At the SCAN level, monoclinic TaNbMoP₃ (Cm, monoclinic) (remark: doubtful: it includes the strain energy of another functional's geometry) shows an E_form of -0.88 eV/atom. At the DFT-r2SCAN level, LaRh2As2 (C2/m) shows an E_form of -1.01 eV/atom.